Crystal & Space group & Method & Mean interband ε2 from 800 to 2500 nm \\
\hline
GaY4AsS2 & P2/m, No. 10 & DFT-r2SCAN & 20 \\
ZrRh4Al3 & R-3m & DFT-r2SCAN & 21 \\
hexagonal Ti$_4$CuInN$_2$ & P$\bar{6}$m2 & DFT-r2SCAN & 38 \\
orthorhombic LaPdAs$_2$ & Cmcm & DFT-r2SCAN & 18 \\
tetragonal V$_2$ZnGa & P4/mmm & DFT-r2SCAN & 14 \\
tetragonal Ti$_4$AlGe$_6$Si & I$\bar{4}$m2 & DFT-r2SCAN & 34 \\
tetragonal CaLaBi & I4/mmm & r2SCAN+rVV10 & 9.6 \\
orthorhombic SrAu$_{10}$Bi & Pmmm & DFT-r2SCAN & 43 \\